Within r²SCAN+rVV10, cubic CdSe (110) on top of chalcopyrite CuAlTe2 (110) (remark: this method missed its lab check) is found to have a ΔE_c (film relative to the substrate) of -1.79 eV.